Computed values

Formula	Space group	System	Method	Remark	Result
Ga2SiS	I-42d	at 600 K	r2SCAN meta-GGA	-	κ_lat (a axis) 5.8 W m⁻¹ K⁻¹; b-axis lattice thermal conductivity 5.8 W m⁻¹ K⁻¹; κL,c 6.0 W m⁻¹ K⁻¹
Zn17Pr2	No. 194	-	r2SCAN meta-GGA	4f levels left out	computed bandgap 0.00 eV
GaRu2Ge	No. 123	-	r2SCAN meta-GGA	-	Ru 4d electron count per atom (filled states) 7.5; Ru 4d-band center vs. EF (occupied states) -2.29 eV; Ga 4s electron count per atom (filled states) 1.0; Ga 4s-band center vs. EF (occupied states) -7.61 eV; Ga 4p electron count per atom (filled states) 2.0; Ga 4p-band center vs. EF (occupied states) -4.26 eV
FePd5Cu2	Fmm2	-	r2SCAN meta-GGA	-	V/N 13.9 Å^3/atom
MgNa3HP2O8	No. 2	-	r2SCAN meta-GGA	-	conduction-band effective mass 0.50 m0
TaN(10-10) [P-6m2] on an anti-Ruddlesden-Popper Ca4P2O(001) substrate	-	-	r2SCAN+rVV10	this method failed a lab check: work of separation	work per unit area to separate the interface into two free surfaces 1.20 J m-2
Y2Pd4GaSi3	P-4m2	-	r2SCAN meta-GGA	-	unscreened plasma energy of the conduction electrons 4.93 eV; unscreened plasma energy (minimum over polarisation directions) 3.73 eV; lowest-energy plasmon 15.45 eV; localized surface plasmon resonance quality factor −ε1/ε2 at 633 nm 0.36; solar absorptance of an opaque sample 37 %; visible transmittance T_vis at a film thickness of 10 nm 37 %
c-BN(100) on a cubic BaO(100) substrate	-	-	r2SCAN+rVV10	-	work per unit area to separate the interface into two free surfaces 1.68 J m-2; d_min (film–substrate) 1.40 Å; dipole potential step across the interface 2.87 eV
Ga2O3	No. 60	under uniaxial strain of +2% in the [001] direction	HSE06 hybrid DFT	-	wavenumber of the lowest-lying optical phonon at the Brillouin zone centre (negative if imaginary) 136.0 cm-1
sternbergite (Fe2AgS3)	-	-	r2SCAN and HSE06	-	static relative permittivity 10.3
Al2SiO5	Cmcm	on the lattice of Al2TiO5	r2SCAN+D3(BJ)	without LO-TO splitting	ω_max(Γ) 903 cm-1
PtGe3P2	No. 1	-	r2SCAN meta-GGA	-	computed minimum direct energy gap 0.65 eV; computed electronic band gap Eg with SOC included 0.18 eV
C17H15N3	No. 2	-	r2SCAN+rVV10 shifted to the HSE06 gap	-	refractive index extrapolated to infinite wavelength 1.89; electronic dielectric constant 3.58; refractive index at a wavelength of 589 nm 2.00; optical birefringence (λ → ∞) 0.511; 589 nm birefringence 0.626; reciprocal dispersive power 8.7
Ta15.7Ti11Bi4.7O68.5 glass	-	-	r2SCAN+rVV10	a learned potential made the glass; this method failed its lab check; its conductivities tend to be low	kAF (T = 100 K) 0.353 W m⁻¹ K⁻¹; kAF (T = 150 K) 0.494 W m⁻¹ K⁻¹; kAF (T = 200 K) 0.598 W m⁻¹ K⁻¹; kAF (T = 250 K) 0.674 W m⁻¹ K⁻¹; kAF (T = 400 K) 0.802 W m⁻¹ K⁻¹; kAF (T = 500 K) 0.844 W m⁻¹ K⁻¹
Zn4PtHf5	No. 123	-	r2SCAN meta-GGA	-	NN Hf–Zn separation 2.83 Å; NN Hf–Pt separation 2.84 Å
AuCo4Hf	No. 216	-	r2SCAN meta-GGA	-	imaginary part of the dielectric constant due to interband transitions at 3 eV 16; imaginary part of the dielectric constant due to interband transitions at 5 eV 10